DFT results

crystal	space group	functional	static dielectric constant ε_0
NbBiSrO6	P-31c	r2SCAN meta-GGA	19
hilgardite-1A (Ca2B5O9Cl·H2O)	P1	r2SCAN meta-GGA	8